CrBa3O6 (Cmc21) by HSE06+SOC (remark: The electrons are so heavy that they may hop rather than move in bands, which the calculation assumes) -> undoped conductivity over relaxation time (900 K) 0.00014 ×10¹⁸ per Ω m s